Zn$_{4}$Ga (space group R-3m) was studied in r2SCAN, where its width of hyperbolic range equals 0.00 eV and its mean interband ε2 from 800 to 2500 nm equals 40.

Cs$_{2}$BeSnTe$_{4}$ (space group Fddd) was studied in r2SCAN+rVV10, where its electrons per atom (filled shells, Cs 5p) equals 6.0, its band centre from the valence band top (filled shells, Cs 5p) equals -8.52 eV, its electrons per atom (filled shells, Sn 5s) equals 1.3, its band centre from the valence band top (filled shells, Sn 5s) equals -7.72 eV, its electrons per atom (filled shells, Sn 5p) equals 2.3 and its electrons per atom (filled shells, Te 5s) equals 1.7.

Zr$_{4}$In$_{2}$BN (space group P-3m1) was studied in MACE-MPA-0 (machine-learned potential), where its lowest optical phonon at the zone centre (negative if imaginary) equals 55.15 cm⁻¹.

CuNiPd$_{3}$Se$_{4}$ (space group P2$_{1}$) was studied in r2SCAN, where its bulk modulus equals 68 GPa.

Ga3PAsSb (space group C222) was studied in PBEsol, where its transverse speed of sound in a polycrystal equals 2.809 km/s and its elastic Debye temperature equals 323.6 K.

TbHoNCl3 (space group C2/m) was studied in r2SCAN+rVV10 (remark: 4f levels left out), where its energy above hull equals 4 meV/atom and its density equals 5.58 g/cm³.

Within r2SCAN + SOC, p-type conduction in cubic GeTe (space group Fm-3m) (remark: The undoped crystal's own electrons and holes change the coefficient by 10 μV/K or more up to 10¹⁸ per cm³ at 300 K, up to 10¹⁹ at 600 K and up to 10²⁰ at 900 K, and the second set's often at heavier doping and lower temperature too. Those values hang on the gap, and on giving electrons and holes the same relaxation time. r2SCAN can close a real gap. HSE06 gives these bands a gap of 0.29 eV) is found to have a highest power factor over relaxation time (300 K) of 58 ×10¹⁰ W/(m K² s), a highest power factor over relaxation time (600 K) of 160 ×10¹⁰ W/(m K² s) and a highest power factor over relaxation time (900 K) of 260 ×10¹⁰ W/(m K² s).

Within HSE06, MgSc$_{2}$In (space group P4/mmm) is found to have a lowest optical phonon at the zone centre (negative if imaginary) of 139.0 cm⁻¹.

ferroelectric KH$_{2}$PO$_{4}$ was studied in r2SCAN, where its electronic permittivity equals 2.24, its ionic permittivity equals 3.69, its refractive index equals 1.50, its birefringence equals 0.045, its reflectance below the gap equals 0.040 and its electronic polarisability equals 6.77 Å³ per formula unit. In the lab, KH2PO4 (I-42d) shows an electronic permittivity of 2.16 (single crystal, at 500 nm, along c, square of index near 500 nm, not long-wavelength limit) and a size of the birefringence of 0.041 (single crystal, at 589 nm, negative uniaxial). In the lab, KH2PO4 (tetragonal, I-42d) shows a refractive index of 1.51 (298 K).

Within r2SCAN + SOC, Zr3Ni4Ge4 (space group Immm) (remark: The undoped crystal's own electrons and holes change the coefficient by 10 μV/K or more up to 10²⁰ per cm³ at 300 K, up to 10²¹ at 600 K and up to 10²¹ at 900 K, and the second set's often at heavier doping and lower temperature too. Those values hang on the overlap, and on giving electrons and holes the same relaxation time. HSE06 gives these bands no gap) is found to have a undoped conductivity over relaxation time (a, 300 K) of 120 ×10¹⁸ per Ω m s, a undoped conductivity over relaxation time (a, 600 K) of 130 ×10¹⁸ per Ω m s, a undoped conductivity over relaxation time (a, 900 K) of 130 ×10¹⁸ per Ω m s, a undoped conductivity over relaxation time (b, 300 K) of 78 ×10¹⁸ per Ω m s, a undoped conductivity over relaxation time (b, 600 K) of 91 ×10¹⁸ per Ω m s and a undoped conductivity over relaxation time (b, 900 K) of 99 ×10¹⁸ per Ω m s.

Pt$_{2}$NiSi$_{3}$ (space group R3m) ((11-20) plane strained biaxially by -2%) was studied in LDA, where its calculated band gap equals 0.0 eV.

Within r2SCAN, Sr$_{2}$Pd$_{4}$Sn$_{3}$Si (space group P-4m2) is found to have a states at Fermi level with spin-orbit coupling of 0.45 per eV per atom.

Within r2SCAN+U shifted to the HSE06 gap, Tl$_{2}$Mn(H$_{2}$P$_{2}$O$_{7}$)$_{2}$·2H$_{2}$O (space group P-1) is found to have a refractive index at 589 nm (at 58° from b) of 1.63, a refractive index at 589 nm (at 46° from b) of 1.64 and a refractive index at 589 nm (at 26° from c) of 1.67.

Y$_{5}$CuAl$_{4}$ (space group P4/mmm) was studied in r2SCAN, where its permittivity at 633 nm (ε1) equals 0.64 and its permittivity at 633 nm (ε2) equals 29.

AcPdSb (space group P6$_{3}$/mmc) was studied in r2SCAN+rVV10, where its formation energy equals -1.3 eV per atom.

CuTiNbO5 (space group P21) was studied in HSE06, where its static dielectric constant equals 19.